compound & space group & method & result \\
\hline
anti-Th3P4-type Gd$_{4}$Sb$_{3}$ & - & r²SCAN+rVV10 & magnetic moment at the Gd site 7.37 Bohr magnetons; magnetic moment at the Sb site -0.13 Bohr magnetons \\
GdCo3Ga2 & P6/mmm & r²SCAN & magnetic moment at the Ga site 0.04 Bohr magnetons \\
GaVF6 & R-3 & r²SCAN+U & magnetic moment at the V site 1.55 Bohr magnetons \\
VFeCoNi intermetallic & #47 & r²SCAN & magnetic moment at the V site -1.49 Bohr magnetons; magnetic moment at the Fe site 2.53 Bohr magnetons; magnetic moment at the Co site 1.23 Bohr magnetons; magnetic moment at the Ni site 0.05 Bohr magnetons \\
CaMg30CrO32 & P4/mmm & r²SCAN+U & magnetic moment at the Cr site 3.16 Bohr magnetons \\
TiBO$_{3}$ (titanium borate) & #15 & r²SCAN+U & magnetic moment at the Ti site 0.75 Bohr magnetons \\
Fe$_{3}$InSn$_{5}$ intermetallic & #191 & r²SCAN & magnetic moment at the Fe site 2.67 Bohr magnetons; magnetic moment at the In site 0.08 Bohr magnetons \\
ScMgCo intermetallic & #63 & r²SCAN & magnetic moment at the Sc site -0.22 Bohr magnetons; magnetic moment at the Co site 1.31 Bohr magnetons \\
Ti$_{3}$MnFe$_{4}$ intermetallic & #123 & r²SCAN & magnetic moment at the Mn site 3.34 Bohr magnetons \\
sodium zinc vanadium fluoride (NaZnVF$_{6}$) & #163 & r²SCAN+U & magnetic moment at the V site 1.55 Bohr magnetons \\
La$_{12}$InSn$_{3}$ intermetallic & #123 & r²SCAN & magnetic moment at the In site -0.04 Bohr magnetons \\
MnPt$_{9}$Ga$_{2}$ intermetallic & #123 & r²SCAN & magnetic moment at the Mn site 4.09 Bohr magnetons \\
PuCoGa intermetallic & #189 & r²SCAN & magnetic moment at the Pu site 4.65 Bohr magnetons \\
potassium nickel uranium sulfide (KNiU$_{2}$S$_{4}$) & #63 & r²SCAN & magnetic moment at the Ni site -0.31 Bohr magnetons; magnetic moment at the U site 2.25 Bohr magnetons \\
Fr2RbGdCl6 & Fm-3m & r²SCAN+rVV10 & magnetic moment at the Gd site 6.94 Bohr magnetons \\
lanthanum manganese iron oxide (LaMnFeO$_{5}$) & #55 & r²SCAN+U & magnetic moment at the Mn site -2.55 Bohr magnetons; magnetic moment at the Fe site 3.88 Bohr magnetons \\